First-principles data

Task: estimate the HSE06 result for the Sr-Ca-Mg compound SrCa4Mg [P4/mmm, no. 123].
Answer: DOS near EF (about ±0.2 eV) 0.855 states/eV per atom

Q: What does SOGGA give for PdPtSi2 [P4mm] (+0.5% uniaxial strain along [100])?
A: The DOS near EF (about ±0.2 eV) is 0.185 states/eV per atom, the mean carrier speed at the Fermi energy is 7.379 10⁵ m/s, the E_strained − E_unstrained is 0.103 meV atom⁻¹ and the uniaxial stress σ (positive in tension) is 0.506 GPa.

Task: estimate the r²SCAN result for the LaRhPF(100) surface [P4/nmm, no. 129] (7.8 Å film).
Answer: DOS near EF (about ±0.2 eV) 0.315 states/eV per atom

Q: What does TASK give for Sr6AsN [C2/m, no. 12] (-3% uniaxial strain along [100], other dimensions held)?
A: The DOS near EF (about ±0.2 eV) is 0.700 states/eV per atom.